First-principles data

When CuAg2 (space group I4/mmm) is calculated with DFT (r2SCAN), the bare plasma frequency ω_pl is 8.50 eV, the √⟨v_F²⟩ is 12.5 ×10⁵ m/s, the interconnect figure of merit ρλ is 8.79 ×10⁻¹⁶ Ω m², the smallest intraband plasma frequency is 8.43 eV, the largest principal value of ω_p is 8.62 eV and the product of bulk resistivity and mean free path (ρ_0λ) along the optimal axis is 8.61 ×10⁻¹⁶ Ω m². We ran DFT (r2SCAN) on Sr3FeSn2O9 (space group P-3m1) and found that its formation energy is -2.35 eV per atom. When GaIn₃ (space group Pm3̄m, #221) is calculated with HISS+SOC (remark: doubtful: differences from other cells or methods may come from unequal k-meshes, smearings or other settings), the near-Fermi-level density of states (DOS, window half-width ≈ 0.2 eV) is 0.403 states/eV per atom and the average Fermi velocity is 12.88 10⁵ m/s. When Pd3Sn2 (space group Ibam) is calculated with DFT (r2SCAN), the ratio of absorption cross-section to particle volume for a small sphere suspended in water at wavelengths of 400 to 700 nm is 18 μm²/μm³ and the ratio of absorption cross-section to particle volume for a small sphere suspended in water at wavelengths of 700 to 1350 nm is 4.2 μm²/μm³. We ran DFT (r2SCAN) on Au₄ScY (space group P4/mmm, #123) and found that its N(E_F) with SOC is 0.35 per eV per atom. We ran DFT (r2SCAN) on WCaSr₂O₆ (space group I4/m, #87) and found that its m_e* (∥ ab) is 1.4 m_0 and its electron effective mass m_e* along the c direction is 0.69 m_0. We ran HSE12 on the (100) surface of Na3GaI4 (space group I4/mmm) (6.4 Å film) and found that its surface electron affinity (EA) is 1.89 eV. We ran r²SCAN + spin-orbit coupling on positive charge carriers (holes) in Sn₃BaTe₄ (space group Cmmm, #65) (remark: The undoped crystal's own electrons and holes change the coefficient by 10 μV/K or more up to 10¹⁸ per cm³ at 600 K and up to 10¹⁹ at 900 K, and the second set's often at heavier doping and lower temperature too. Those values, of which some even have their sign reversed, hang on the gap, and on giving electrons and holes the same relaxation time. r2SCAN usually makes a gap too narrow. HSE06 gives these bands a gap of 0.41 eV) and found that its (S²σ/τ)_max at T = 300 K is 24 ×10¹⁰ W/(m K² s), its (S²σ/τ)_max at T = 600 K is 52 ×10¹⁰ W/(m K² s) and its (S²σ/τ)_max at T = 900 K is 67 ×10¹⁰ W/(m K² s). When Li₃IBr₂ (space group Imm2, #44) is calculated with r²SCAN+rVV10, the occupation n_5p per I atom is 5.7, the occupied I 5p band centre relative to the VBM is -0.92 eV, the occupation n_4p per Br atom is 5.7 and the occupied Br 4p band centre relative to the VBM is -1.88 eV. When Y₄CBi₂ (space group I4/mmm, #139) is calculated with r²SCAN+rVV10, the band center ε_6p − E_F of occupied Bi states is -3.23 eV. We ran r²SCAN with HSE06's shift on amorphous Hf80Zr20 oxide (remark: a learned potential made the glass) and found that its calculated E_g (Tauc) is 5.284 eV and its refractive index (633 nm) is 2.108. When MnMgY₂O₆ (space group P2₁/c, #14) (300 K) is calculated with r²SCAN+U, the intragranular κ_lat along the a axis (grain size 100 nm) is 4.5 W/(m·K), the lattice contribution to the thermal conductivity along b within one grain of size 100 nm is 4.3 W/(m·K) and the lattice contribution to the thermal conductivity along c within one grain of size 100 nm is 4.5 W/(m·K). We ran hybrid DFT (HSE06) on CuRh (space group P4/nmm, #129) and found that its calculated energy gap is 0.00 eV. We ran DFT (r2SCAN) on SnLaS₃ (space group Pnma, #62) and found that its zz component of the La electric-field-gradient tensor in its principal axis system is 2.66 ×10²¹ V/m², its quadrupole asymmetry parameter for lanthanum is 0.83, its absolute value of the nuclear quadrupole coupling constant of lanthanum is 13.3 MHz, its highest NQR transition frequency for La is 2.63 MHz, its zz component of the Sn electric-field-gradient tensor in its principal axis system is -6.31 ×10²¹ V/m² and its quadrupole asymmetry parameter for tin is 0.47. We ran hybrid DFT (HSE06) on RbPN₂ (space group C2/c, #15) and found that its calculated energy gap is 4.64 eV. We ran DFT (r2SCAN) on PtPd₂ (space group I4/mmm, #139) and found that its interband part of Im ε(ω) at a photon energy of 3 eV is 11 and its interband part of Im ε(ω) at a photon energy of 5 eV is 4.4.